Simulation summary

## AlGa$_2$ScO$_6$ (R$\bar{3}$)
DFT-PBEsol results
formation energy: -2.56 eV per atom